Simulation summary

r2SCAN+D4 gives tetragonal Fe$_{14}$Y$_2$B (P4$_2$/mnm) a cell volume (Z = 4) of 906.4 Å³. r2SCAN meta-GGA gives tetragonal NiTaAg$_2$Se$_4$ (P$\bar{4}$2m) a unit cell volume (8 atoms) of 216.6 Å³. r2SCAN+rVV10 gives AgCuIn2Te4 (I-4) a unit-cell volume (16 atoms) of 505.1 Å³. DFT (PBEsol) gives tetragonal Ag$_3$Ni$_4$Co (P4mm) a conventional cell volume of 102.1 Å³, a number of formula units Z of 1 and a volume per atom of 12.76 Å³. rev-vdW-DF2 gives orthorhombic AlGa$_2$N$_3$ (Imm2) a conventional cell volume of 135.2 Å³, a number of formula units Z of 2 and a volume per atom of 11.27 Å³. MACE-MPA-0 (machine-learned potential) predicts that orthorhombic Ti$_2$HfSiO$_8$ (Cmm2) has a cell volume V of 250.0 Å³, a number of atoms in the cell of 24 and a volume per atom of 10.42 Å³. r2SCAN+rVV10 predicts that orthorhombic Na$_2$GeAs$_2$ (Ibam) has a unit cell volume (Z = 4) of 494.4 Å³ and a volume per atom of 24.72 Å³. PET-OMAD-S+D3(BJ) (machine-learned potential) gives tetragonal ordered Mg$_{0.5}$Cd$_{0.5}$Te (I$\bar{4}$2d) a unit-cell volume of 520.1 Å³, a number of atoms in the cell of 16 and a volume per atom of 32.51 Å³. rev-vdW-DF2 gives trigonal ZrTeS (P$\bar{3}$m1) a unit-cell volume (Z = 2) of 154.9 Å³. WC predicts that Si (Pm-3m) has a unit-cell volume (1 atom) of 16.02 Å³. DFT (PBEsol) gives Na2BaSiTe4 (I-42m) a unit-cell volume (Z = 2) of 540.8 Å³. r2SCAN meta-GGA predicts that tetragonal Au$_3$Cs$_4$F$_{13}$ (I$\bar{4}$m2) has a cell volume (40 atoms) of 971.6 Å³ and a volume per atom of 24.29 Å³. r2SCAN meta-GGA predicts that monoclinic Ga$_3$RhY$_3$ (C2/m) has a unit cell volume (Z = 4) of 614.0 Å³ and a volume per atom of 21.93 Å³. r2SCAN meta-GGA predicts that orthorhombic MgSrPF (Pnma) has a unit cell volume (Z = 4) of 335.8 Å³ and a volume per atom of 20.99 Å³. r2SCAN meta-GGA predicts that tetragonal Al$_3$Cr$_8$B (P422) has a unit cell volume (12 atoms) of 142.6 Å³ and a volume per atom of 11.89 Å³. MACE-MPA-0 (machine-learned potential) gives monoclinic C$_5$Si$_3$ (Pm) a cell volume V (Z = 1) of 75.16 Å³.